Task: estimate the derived from the RPA on the spins' coupling (on r2SCAN+U's orbitals) result for TiV3O9 (space group Cc) (remark: too small to rank the orders).
Answer: RPA energy of the ferromagnetic state relative to the most stable antiparallel order 0.7 meV per magnetic atom

Task: estimate the r²SCAN result for Np3NaK4O12 (space group Im-3m).
Answer: shortest Np–O bond length 1.87 angstrom, shortest Na–O bond length 2.41 angstrom and shortest K–O bond length 3.03 angstrom

Task: estimate the r2SCAN shifted to the HSE06 gap result for ZnInGaO4 (space group R3m).
Answer: direct optical absorption onset E_onset at 1 μm⁻¹ 3.08 eV, theoretical E_onset − Eg 0.07 eV, direct optical absorption onset E_onset at 10 μm⁻¹ 4.67 eV, α_dir(589 nm) 0.00 per μm and ideal solar conversion efficiency of a 0.5 micron thick PV cell without phonon-assisted absorption 3.4 %

Task: estimate the SCAN result for NbCu2SbO6 (space group C2/m).
Answer: mean atomic volume 13.6 A^3/atom

Q: What does r2SCAN+rVV10 with HSE06 band edges give for cubic K2SnCl6(110) covered by monoclinic As2Te3(001)?
A: The valence band offset Ev(As2Te3) − Ev(K2SnCl6) is 3.41 eV and the conduction band offset Ec(As2Te3) − Ec(K2SnCl6) is 0.378 eV.

Q: What does HSE give for a neutral Pb-on-Li antisite defect (site 2 of 2) in PbCaLi2Cl6 (space group R3) (supercell of 30 atoms)?
A: The theoretical maximum gap around the Fermi energy is 2.565 eV, the theoretical ε(lowest unoccupied) − ε(highest occupied) is 1.391 eV, the M_tot per cell is 1 μ_B and the maximum spin magnetic moment on a single atom is 0.262 μ_B.

Task: estimate the r2SCAN+rVV10 result for C2/c Cu6Sn5(001) on Pnma PtSi(011).
Answer: separation work 2.10 J m-2, minimum interfacial distance 2.38 angstrom and contact potential -0.53 eV

Task: estimate the r²SCAN result for Ga3TlK2F12 (space group R-3m).
Answer: occupation n_4s per Ga atom 0.4, occupied Ga 4s band centre relative to the VBM -6.89 eV, occupation n_4p per Ga atom 0.6, occupied Ga 4p band centre relative to the VBM -4.86 eV, occupation n_2p per F atom 5.6 and occupied F 2p band centre relative to the VBM -3.27 eV

Task: estimate the PBE0 result for C on N's site next to a vacancy of O in Si2N2O (space group Cmc21).
Answer: trap level Et − Ev (+2/+1) 0.97 eV, trap level Et − Ev (+1/0) 2.29 eV, trap level Et − Ev (0/-1) 3.07 eV and trap level Et − Ev (-1/-2) 6.82 eV

Q: What does r2SCAN+rVV10 shifted to the HSE06 gap give for C4H26B14N4O26 (space group P-1)?
A: The static refractive index n(0) is 1.53, the ε_inf is 2.33, the real refractive index (589 nm) is 1.54, the Δn (long-wavelength limit) is 0.064, the Δn(589 nm) is 0.066 and the Abbe number (νd) is 85.

Task: estimate the r2SCAN+D3(BJ) result for a sheet of Sn3S3Se2Te (space group Cm) (1 layer) (remark: doubtful).
Answer: E_vac − E_VBM 5.86 eV

Q: What does r2SCAN+rVV10 shifted to the HSE06 gap give for MgY2Te4 (space group C2/m)?
A: The theoretical E_onset − Eg is 0.96 eV, the direct optical absorption onset E_onset at 10 μm⁻¹ is 2.59 eV, the α_dir(589 nm) is 0.49 per μm and the ideal solar conversion efficiency of a 0.5 micron thick PV cell without phonon-assisted absorption is 12.3 %.

Task: estimate the HSE result for Sn3Se3S (space group Cmcm).
Answer: theoretical Eg 0.00 eV

Task: estimate the r²SCAN result for Zn2SnS4 (space group I-42m) (at 600 K).
Answer: frequency ω at which the normalized cumulative κL of 100 nm grains reaches 50% 51 1/cm and frequency ω at which the normalized cumulative κL of 100 nm grains reaches 90% 92 1/cm

Q: What does r²SCAN give for AlGa2CuCa (space group I-4m2) (remark: metallic, and in good metals electrons carry most of the heat)?
A: The Pugh's ratio B/G is 1.90, the longitudinal speed of sound is 5.05 km/s, the transverse wave speed cT is 2.81 km/s, the average speed of sound is 3.13 km/s, the Debye temperature is 353 K and the minimum lattice thermal conductivity is 0.85 W/(m·K).

Q: What does r²SCAN give for Au6Pd5Sc (space group Immm)?
A: The N(EF) including spin-orbit coupling is 0.43 per eV per atom.

Task: estimate the r²SCAN result for Sm2OS2 (space group P2_1/c).
Answer: elastic constant C44 46.9 GPa, elastic constant C55 36.1 GPa, elastic constant C66 53.9 GPa, elastic constant C15 -10.4 GPa, elastic constant C25 -1.8 GPa and elastic constant C35 -4.5 GPa

Q: What does r²SCAN give for Pt3Mo (space group Pmmn)?
A: The plasma energy ħω_p is 3.88 eV, the Fermi-surface rms average of vF is 3.54 ×10⁵ m/s, the product of electrical resistivity ρ and carrier mean free path λ is 12.8 ×10⁻¹⁶ Ω m², the lowest plasma frequency ωp is 2.02 eV, the plasma frequency along the direction where it is highest is 5.61 eV and the ρ0λ along the best axis is 6.22 ×10⁻¹⁶ Ω m².

Q: What does r²SCAN give for Pt4Ru (space group I4/m)?
A: The unscreened Drude plasma frequency ħω_p is 5.43 eV, the smallest eigenvalue of the unscreened plasma frequency tensor is 5.34 eV, the plasmonic figure of merit −ε′/ε″ at 633 nm is 1.0, the solar absorptance αs (opaque) is 19 %, the VLT (10 nm film) is 13 % and the width of the hyperbolic region is 0.00 eV.

Q: What does GGA-PBEsol give for the W5V4Nb (110) surface (space group P4/mmm) (film 4.4 angstroms in thickness)?
A: The electronic density of states near the Fermi level (within about 0.2 eV) is 1.385 states/eV per atom.

Task: estimate the GGA-PBEsol result for GaSc3N4 (space group C2/m).
Answer: mean atomic volume 10.8 A^3/atom

Q: What does r2SCAN+rVV10 with HSE06 band edges give for BiOBr/MgAl2Se4 bilayer (remark: this method failed a lab check: barrier for holes)?
A: The valence band offset Ev(MgAl2Se4) − Ev(BiOBr) is 2.585 eV.

Q: What does r2SCAN shifted to the HSE06 gap give for YCuTeS (space group P21/c)?
A: The refractive index at 589 nm in a direction 27° from the a axis is 3.57, the b-axis refractive index at 589 nm is 3.90 and the RI at 589 nm (24° from the c axis) is 3.96.

Task: estimate the r2SCAN+SOC result for holes in HgCu2SiSe4 (space group I-42m) (remark: The undoped crystal's own electrons and holes change the coefficient by 10 μV/K or more up to 10¹⁸ per cm³ at 300 K, up to 10¹⁹ at 600 K and up to 10²⁰ at 900 K, and the second set's often at heavier doping and lower temperature too. Those values, of which some even have their sign reversed, hang on the gap, and on giving electrons and holes the same relaxation time. r2SCAN usually makes a gap too narrow. HSE06 gives these bands a gap of 0.88 eV).
Answer: max. power factor/τ (Seebeck magnitude ≥ 100 μV/K, T = 300 K) 16 ×10¹⁰ W/(m K² s)

Q: What does HSE give for the ZrCa2O4 (110) surface (space group Pbam) (top layer Ca, then O, from the bulk band edges)?
A: The surface electron affinity χ is -0.27 eV.

Task: estimate the r2SCAN+rVV10 result for AuK4ICl2 (space group P2/m).
Answer: main component Vzz of the EFG tensor at I -3.51 ×10²¹ V/m², electric field gradient asymmetry η at the iodine nucleus 0.95, unsigned quadrupole coupling constant (QCC) of I 58.3 MHz and highest ν_NQR(I) 15.5 MHz

Task: estimate the HSE06+SOC result for negative charge carriers (e⁻) in rosenhahnite (Ca3Si3O10H2).
Answer: 300 K Seebeck coefficient when doped to 1e+18 carriers per cubic centimeter -397 μV K⁻¹, 300 K Seebeck coefficient when doped to 1e+19 carriers per cubic centimeter -207 μV K⁻¹ and 300 K Seebeck coefficient when doped to 1e+20 carriers per cubic centimeter -65 μV K⁻¹

Q: What does PBEsol+SOC give for Sn2Ir (space group Fm-3m)?
A: The critical temperature Tc (Coulomb pseudopotential μ* = 0.10) is 1.1 K and the critical temperature Tc (Coulomb pseudopotential μ* = 0.16) is 0.27 K.

Q: What does r2SCAN+U give for RhNiO4 (space group P2/m)?
A: The main component Vzz of the EFG tensor at Ni is -0.76 ×10²¹ V/m², the electric field gradient asymmetry η at the nickel nucleus is 0.10, the unsigned quadrupole coupling constant (QCC) of Ni is 2.96 MHz, the highest ν_NQR(Ni) is 1.48 MHz, the main component Vzz of the EFG tensor at Rh is -5.64 ×10²¹ V/m² and the electric field gradient asymmetry η at the rhodium nucleus is 0.55.

Q: What does r²SCAN give for Np2PdRbS4 (space group Cmcm)?
A: The μ_Pd is -0.19 μ_B and the μ_Np is 3.41 μ_B.

Task: estimate the r²SCAN result for GaMoNbC (space group P6_3mc).
Answer: mean Nb Bader volume 13.6 Å^3, mean Mo Bader volume 14.0 Å^3, mean Ga Bader volume 17.8 Å^3 and mean C Bader volume 10.1 Å^3

Task: estimate the r2SCAN+rVV10 with HSE06 band edges result for Bi(0001)/single-layer MoTe2 (remark: this method failed a lab check: a barrier's change between two contacts, against spectra).
Answer: electron barrier height 0.321 eV and hole barrier height 1.06 eV